{"compound": "ScInF4", "space_group": "C2/c", "system": "F vacancy, site 8f at 0.11 0.1 0.94", "method": "hybrid DFT (HSE06)", "remark": "further charges may be stable", "(+1/0) charge transition level above the VBM [eV]": 2.16, "(+1/0) charge transition level below the CBM [eV]": 1.52, "(0/−1) charge transition level above the VBM [eV]": 2.61, "(0/−1) charge transition level below the CBM [eV]": 1.07}
{"compound": "orthorhombic GaAl3N4", "space_group": "No. 31", "system": "point defect O_N, 4b lattice site, (x, y, z) = (0.24, 0.66, 0.38), growth limit where this defect forms most easily", "method": "r2SCAN with HSE06 band edges", "E_f(q = +1, EF = E_VBM) [eV]": -2.08, "E_f(q = -1, EF = E_VBM) [eV]": 6.71}
{"compound": "orthorhombic Na2PtSe2(100) surface", "space_group": "No. 36", "system": "3.7 Å slab", "method": "hybrid DFT (HSE06)", "CBM depth below vacuum [eV]": 2.79}
{"compound": "triclinic Zn2FeWO6", "space_group": "No. 1", "method": "r2SCAN+U", "average volume per atom [A^3/atom]": 10.9}
{"compound": "monoclinic CaAl2O4", "space_group": "No. 11", "method": "DFT (r2SCAN)", "high-frequency dielectric constant ε∞": 3.08, "min ω_opt(Γ) [1/cm]": 158, "highest Γ-point phonon frequency including LO–TO splitting [1/cm]": 845}
{"compound": "hexagonal PtIr2Cu3", "space_group": "No. 187", "system": "(0001) biaxial strain, ε = +2.25%", "method": "DFT (r2SCAN)", "remark": "doubtful", "E(ε) − E(0) [meV atom⁻¹]": 19.16}
{"compound": "tetragonal Mo2Rh", "space_group": "No. 139", "method": "DFT (r2SCAN)", "bulk modulus B0 [GPa]": 280}
{"compound": "rhombohedral TaS2H", "space_group": "No. 160", "method": "MS-PBEl", "hole eff. mass (directional harmonic avg.) [m0]": 0.914}
{"compound": "monoclinic BiInS3", "space_group": "No. 11", "system": "point defect Sn_Bi, optimal growth conditions for forming the defect", "method": "r2SCAN+rVV10 with HSE06 band edges", "remark": "further charges may be stable", "E_f(q = +1, EF = E_VBM) [eV]": -0.76, "E_f(q = 0, EF = E_VBM) [eV]": 0.48, "E_f(q = -1, EF = E_VBM) [eV]": 1.52}
{"compound": "cubic LiSbF4", "space_group": "No. 198", "method": "DFT (r2SCAN)", "slope of Eg versus pressure [meV/GPa]": 41.5, "calculated band-gap deformation potential dE_g/d ln V [eV]": -1.53, "calculated direct-gap volume deformation potential aV [eV]": -1.53, "incompressibility K [GPa]": 36.8}
{"compound": "monoclinic Mg2Al2FeS6", "space_group": "No. 12", "method": "DFT-PBEsol", "average volume per atom [A^3/atom]": 17.2}
{"compound": "tetragonal Mg2RuPt9", "space_group": "No. 123", "method": "DFT (r2SCAN)", "density of electronic states at εF [per eV per atom]": 0.71}